Simulation summary

Task: estimate the DFT (r2SCAN) result for the BaLaSn (001) surface in I4/mmm, No. 139.
Answer: r²SCAN adsorption energy E_ads of molecularly adsorbed CH₄ -0.11 eV